Computed values

| formula | space group | functional | volume-normalized absorption cross section of a small nanosphere in water (400–700 nm) [μm²/μm³] | volume-normalized absorption cross section of a small nanosphere in water (700–1350 nm) [μm²/μm³] |
|---|---|---|---|---|
| Y₃SbSe₂ | Immm | r²SCAN+rVV10 | 14 | 26 |
| CsCl-type CaTl | - | r2SCAN | 32 | 3.3 |
| Ti₂VNi₁₂Al intermetallic | P6̄m2 | r2SCAN | 8.8 | 2.1 |
| rocksalt HfC | Fm3̄m | r2SCAN | 17 | 6.9 |